First-principles data

At the RPA+ on r²SCAN's orbitals level, nickel diffusing interstitially in LiTaO3 (lithium tantalate) (rhombohedral, q=0) (remark: this method missed its lab check) shows an E_m in the (0 0 1) plane of 0.59 eV.
According to RPA+ on HSE06's orbitals, nitrogen vacancy diffusion in GaN (gallium nitride) (q=+3) (remark: not checked against measurements) has an energy barrier of the shortest elementary jump (3.18 Å) of 2.94 eV.
According to DFT-r2SCAN, In migration by the interstitial mechanism in BAs (zinc-blende, charge +1) (remark: In r2SCAN another form that isn't compact lies up to 0.4 eV below the one that the barrier counts from; this method missed its lab check) has an activation energy for migration at least along [1 0 0] of 2.36 eV.
At the RPA+ on HSE06's orbitals level, sulfur diffusing interstitially in Al2O3 (alumina) (corundum, q=-2) (remark: this method missed its lab check) shows a migration barrier in all three dimensions of 2.36 eV.